Ba3Ru2O8 [R-3m]
functional: HSE06 hybrid DFT
remark: another spin order may be lower
net magnetic moment: 2.00 μB/formula unit

SrCrIn$_{5}$ [P4/mmm]
functional: r2SCAN meta-GGA
total spin moment: 3.55 μB per formula unit

TaMnPd$_{6}$ [P4/mmm]
functional: r2SCAN meta-GGA
remark: the magnetic order is undecided
magnetic moment per formula unit: 4.63 μB

ZrMnIr [Imma]
functional: DFT-LDA
total spin moment: 0.00 μB/formula unit

W3Cr3B2C [P-62m]
functional: GGA-PBE
net moment: 0.00 μB/formula unit

MgMn$_{6}$Ge$_{6}$ [Cmmm]
functional: r2SCAN meta-GGA
remark: the magnetic order is undecided
magnetic moment: 0.00 μB/formula unit

Y$_{2}$NCl$_{2}$ [P$\bar{3}$m1]
functional: r²SCAN+D4
total magnetic moment per formula unit: 0.00 μB

MgVP$_{2}$O$_{7}$ [P2$_{1}$/c]
functional: r²SCAN+U
net moment per formula unit: 0.00 μB

VNiB$_{3}$ [Cmcm]
functional: r2SCAN meta-GGA
remark: the magnetic order is undecided
net magnetic moment: 0.00 μB/formula unit

Li$_{3}$Zr$_{4}$Pt$_{4}$In$_{3}$Sn [R3m]
functional: r²SCAN+rVV10
total magnetic moment per formula unit: 0.00 μ_B

FePd$_{2}$Ge$_{3}$ [Pnma]
functional: r2SCAN meta-GGA
magnetic moment per formula unit: 0.00 μB

TaNb2Co3Ge2Si [Amm2]
functional: GGA-PBEsol
remark: another spin order may be lower
net magnetic moment: 1.30 μB/formula unit

ZnIn$_{5}$S$_{8}$ [F$\bar{4}$3m]
functional: r²SCAN+rVV10
total magnetic moment: 0.00 μB per formula unit

Co3Fe8O14(OH)2 [Cm]
functional: r²SCAN+U
remark: the magnetic order is undecided
magnetic moment: 21.00 μB per formula unit

ZrV3S5Te3 [P3m1]
functional: SCAN+rVV10
remark: another spin order may be lower
total magnetic moment per formula unit: 3.74 μ_B

TiRu$_{7}$O$_{16}$ [Immm]
functional: r2SCAN meta-GGA
net moment per formula unit: 1.96 μB